DFT results

We ran PBEsol on GaB5P6 (space group P31m) (remark: doubtful) and found that its directionally averaged long-wavelength refractive index is 3.168.
We ran PBEsol on Sr2Sn4TeS5 (space group C2, No. 5) (remark: doubtful) and found that its directionally averaged long-wavelength refractive index is 4.148.